BrGaSe (P2_1/m, No. 11), same cell size and shape as GaSeCl by DFT-LDA -> softest optical mode frequency at q = 0 (negative if unstable) 37.50 cm-1
pentalithium gallate (Pbca, No. 61) by r2SCAN shifted to the HSE06 gap -> energy at which direct absorption first reaches 1 per micrometre 5.69 eV, calculated energy difference ΔE (absorption onset minus band gap) 0.00 eV, energy at which direct absorption first reaches 10 per micrometre 6.11 eV, absorption coefficient at 589 nm from direct transitions 0.00 per μm, photovoltaic efficiency limit of a 0.5 μm film from direct optical transitions 0.0 %
NaBiS2 (Cmmm) by LAK -> mh* (harmonic average over directions) 0.973 m_e
CPrRh3 (Pm-3m, No. 221), (111) facet, half a plane of C termination above PrRh3 by r²SCAN -> surface energy γ 1.50 J/m^2
Ca5FeO6 (C2/m, No. 12), T/K = 600 by r2SCAN+U -> a-axis κph within one 100 nm crystallite 2.7 W/mK, b-axis κph within one 100 nm crystallite 2.4 W/mK, single-grain lattice thermal conductivity κl (c axis, 100 nm grain) 2.7 W/mK
monoclinic Y2O3 (C2/m), O vacancy, site 4i at 0.03 0 0.66 by DD-RSH-CAM (remark: further charges may be stable) -> (2+/1+) CTL above the VBM 4.65 eV, (2+/1+) CTL below the CBM 2.28 eV, (1+/0) CTL above the VBM 5.13 eV, (1+/0) CTL below the CBM 1.79 eV, (0/1-) CTL above the VBM 6.10 eV, (0/1-) CTL below the CBM 0.82 eV
Ba5In2Mg (I4/mcm, No. 140) by r²SCAN -> shortest In–In distance 3.14 Å, shortest Ba–In bond length 3.63 Å, shortest Ba–Mg bond length 4.02 Å
PdS(101) covered by NaF(100), lattice match 2 by r2SCAN+rVV10 -> work of separation 0.384 J/m^2, shortest interatomic distance across the interface 2.17 Å, interfacial dipole shift -0.994 eV